Calculated properties

Within r2SCAN+U, CsCoFeF7 (space group P4mm) is found to have a calculated least direct gap of 2.56 eV.

Within r2SCAN, GaP (dopant: Mg, doping density: 10^16.9/cm³, growth: 800 °C at anion share 0.5) is found to have a log10 of the holes per cm³ of 16.88, an acceptor level of 0.0392 eV and a supersaturation of -0.646 eV.

Within PET-OMAD-S (machine-learned potential), AlBP2 (space group P-4m2) is found to have a volume of 16 Å³ per atom.

Within r²SCAN, Sc2Au2Tl (space group P4/mbm) is found to have a density of 11.12 g/cm³, an energy above competing phases of -19 meV/atom, a cohesive energy of 4.10 eV/atom and a states at Fermi level of 0.45 per eV per atom.

Zn3As2S2Cl8 (space group C2/m) was studied in PET-MAD-S 1.6 (machine-learned potential), where its formation energy equals -0.8 eV per atom.

titanium dibromide (space group Fm-3m) was studied in GGA-PBEsol, where its calculated band gap equals 0.7 eV.

Within r²SCAN, Ta3NiH4 (space group P4/mmm) is found to have a density of 13.51 g/cm³, an energy above competing phases of 93 meV/atom, a cohesive energy of 4.84 eV/atom and a states at Fermi level of 0.43 per eV per atom.

Within r2SCAN with the coupling to phonons, Tl3Se2 (space group R-3m) is found to have a Sommerfeld coefficient γ in r2SCAN of 7.90 mJ/(mol K²).

Within a fit to the RPA's screening (on r2SCAN's bands), AcZn3N3 (space group P63/m) is found to have an inverse range of the screening of 1.33 Å⁻¹.

Ba8Hf7TiO24 (space group C2/m) was studied in r²SCAN, where its density equals 8.05 g/cm³, its energy above competing phases equals 4 meV/atom and its cohesive energy equals 6.96 eV/atom.

zinc-blende ZnSe (space group F-43m) was studied in PBEsol, Reuss's bound at 300 K, where its Reuss bulk modulus at 300 K by PBEsol equals 63 GPa. In experiments on it, the bulk modulus is 64.57 GPa.

Within r2SCAN+D4, Bi2As2TeS5 (space group P-1) is found to have a density of 5.43 g/cm³.

SrCaAs (space group I4/mmm) was studied in r2SCANh, where its calculated band gap equals 0.5 eV.

Within GGA-PBE, silver metavanadate (space group Pbcm) is found to have a density of 4.86 g/cm³, an energy above competing phases of 43 meV/atom and a cohesive energy of 5.11 eV/atom. In the lab, AgVO3 (orthorhombic) shows a density of 5200 kg/m³.

Within r2SCAN0, potassium hexafluorotantalate (space group R-3) is found to have a calculated least direct gap of 9.99 eV, a density of 4.65 g/cm³ and an energy above competing phases of -38 meV/atom.

Within SevenNet-l3i5 (machine-learned potential), InAuPdSn (space group P3m1) is found to have a volume of 22 Å³ per atom.

zinc imide (space group P213) was studied in r2SCAN+D4, where its density equals 3.92 g/cm³.

LiLa2Cu2 (space group P4/mbm) was studied in GGA-PBEsol, where its density equals 5.87 g/cm³ and its states at Fermi level equals 0.90 per eV per atom.

Within GGA-PBEsol, sodium molybdate (space group Fd-3m) (+2% biaxial strain in the (001) plane, other dimensions held) is found to have a static dielectric constant of 7. As measured, unstrained Na2MoO4 (α, Fd-3m) has a static permittivity of 4.1 (ceramic, at 13.394 GHz, sintered at 660 °C).

Within r2SCAN+rVV10, B32O27S14 (space group P1) is found to have a formation energy of -1.7 eV per atom.

potassium hexatitanate (space group C2/m) was studied in r2SCAN, on the structure from r2SCAN, of the electrons alone, at long wavelengths, where its refractive index in r2SCAN equals 1.993 and its birefringence in r2SCAN equals 0.392.

Within r2SCAN+rVV10, trigonal Bi2Ge2Te5 is found to have a volume of 31 Å³ per atom.

HfRhSn (space group P-62m) was studied in r²SCAN, where its formation energy equals -0.8 eV per atom.

Pr2Ni2In (space group P4/mbm) was studied in r²SCAN, where its volume equals 22 Å³ per atom.